formula	space group	case	method	result
orthorhombic MnSe	Amm2, No. 38	-	r²SCAN	highest spin moment in any atom-centred sphere 4.25 Bohr magnetons
orthorhombic NiPtSr	Imma, No. 74	-	r²SCAN+rVV10	calculated band gap E<sub>g</sub> 0.00 eV
Cs4OF2	Pbam	-	r²SCAN+rVV10 shifted to the HSE06 gap	refractive index n (λ → ∞) 1.73; high-frequency dielectric constant 2.99; RI at 589 nm 1.77; long-wavelength birefringence 0.015; Δn at 589 nm 0.016; V<sub>d</sub> 20
Al<sub>0.1875</sub>Ga<sub>0.8125</sub>As–AlAs<sub>0.875</sub>P<sub>0.125</sub> heterointerface, pseudomorphic on GaAs(001)	-	-	HSE06 + SOC	band offset CBM(AlAs<sub>0.875</sub>P<sub>0.125</sub>) − CBM(Al<sub>0.1875</sub>Ga<sub>0.8125</sub>As) -0.089 eV; band offset VBM(Al<sub>0.1875</sub>Ga<sub>0.8125</sub>As) − VBM(AlAs<sub>0.875</sub>P<sub>0.125</sub>) 0.528 eV; calculated band gap E<sub>g</sub> of Al<sub>0.1875</sub>Ga<sub>0.8125</sub>As 1.534 eV; calculated band gap E<sub>g</sub> of AlAs<sub>0.875</sub>P<sub>0.125</sub> 1.974 eV
MnPd4Al5	P4/mmm	(110) surface, 4.3 Å film	PBEsol+DMFT	max. long-lived d moment (PM state) 3.679 Bohr magnetons; highest instantaneous on-site magnetic moment of the d electrons 3.788 Bohr magnetons
La2SnO2S3	Pnma	-	r²SCAN+rVV10	magnetic moment per atom 0.00 μ_B/atom
cubic CuCoTiHf	F-43m, No. 216	-	r²SCAN	volume 15.2 Å3/atom
tetragonal AuRh<sub>2</sub>Hf<sub>2</sub>	P4/mbm, No. 127	-	r²SCAN	interband contribution to ε<sub>2</sub> at 0.5 eV 93; interband contribution to ε<sub>2</sub> at 0.75 eV 54; interband contribution to ε<sub>2</sub> at 1 eV 38; interband contribution to ε<sub>2</sub> at 1.25 eV 29; interband contribution to ε<sub>2</sub> at 1.5 eV 20; interband contribution to ε<sub>2</sub> at 2 eV 17
orthorhombic C<sub>2</sub>H<sub>8</sub>N<sub>2</sub>O<sub>3</sub>	Pna2<sub>1</sub>, No. 33	-	r²SCAN+rVV10	m<sub>e</sub>* 20.00 m₀
orthorhombic YbBr<sub>2</sub>	Pbcn, No. 60	evaluated at temperature T = 300 K	r²SCAN+rVV10	frequency at 50% cumulative lattice thermal conductivity 22 cm⁻¹; frequency at 90% cumulative lattice thermal conductivity 83 cm⁻¹
cubic Ir<sub>7</sub>Hf<sub>4</sub>Ge<sub>6</sub>	Im-3m, No. 229	-	r²SCAN	n(Ge 4p) per atom summed over filled states 2.9; E<sub>F</sub>-referenced center of mass of the occupied Ge 4p partial DOS -5.02 eV
monoclinic In<sub>2</sub>ZnSe<sub>2</sub>S<sub>2</sub>	C2, No. 5	-	r²SCAN+rVV10	average Bader volume of Zn 14.1 Å^3; average Bader volume of In 19.7 Å^3; average Bader volume of Se 32.2 Å^3; average Bader volume of S 29.5 Å^3
Ba2PtSi	P21/m	-	HSE	calculated band gap E<sub>g</sub> 0.00 eV
orthorhombic Zn<sub>2</sub>Cu<sub>3</sub>La	Cmmm, No. 65	-	r²SCAN	magnitude of C<sub>Q</sub>(Zn) 8.61 MHz; highest-frequency Zn NQR line 2.38 MHz
LaRhSn	P-62m	-	r²SCAN	bulk elastic modulus 100 GPa
tetragonal Al<sub>2</sub>SiS	I-42d, No. 122	-	LDA	harmonic average of the effective mass of holes over crystal directions 0.586 m₀